NbRh [P2/m], at 12 GPa by r2SCAN meta-GGA -> longest center-to-vertex distance in the Rh coordination polyhedron 2.857 Å, relative volume change -4.625 %